First-principles data

Formula	Space group	Theory	ρλ product along the least favorable axis [×10⁻¹⁶ Ω m²]
tetragonal Ag$_{2}$YbSi$_{2}$	I4/mmm	r2SCAN meta-GGA	17.1
orthorhombic Mo$_{3}$V$_{2}$TiB$_{4}$	Amm2	r2SCAN meta-GGA	21.8
tetragonal AlIn$_{3}$Au$_{12}$	P4/mmm	r2SCAN meta-GGA	11.1
orthorhombic RuZr$_{2}$Sc	Immm	r2SCAN meta-GGA	16.8
Sr2Rh2Si	C2/c	r2SCAN meta-GGA	60.0
orthorhombic Ga$_{3}$ZnY$_{2}$	Fmmm	r2SCAN meta-GGA	19.5